DFT results

Zr2Al3 (space group P4/m) by DFT-r2SCAN => hull distance 61 meV per atom, cohesive energy Ec 4.95 eV atom⁻¹, total density of states (TDOS) at EF 0.50 per eV per atom, unrenormalised electronic heat capacity coefficient 5.90 mJ/(mol K²), density 4.71 g/cm^3 [measured: Zr2Al3 (Fdd2): density = 4.7 g/cm³ (X-ray density)]
orthorhombic Ga₄NiTm (space group #63) by DFT-r2SCAN => hull distance 0.0 meV per atom, total density of states (TDOS) at EF 0.28 per eV per atom, unrenormalised electronic heat capacity coefficient 3.96 mJ/(mol K²), density 8.54 g/cm^3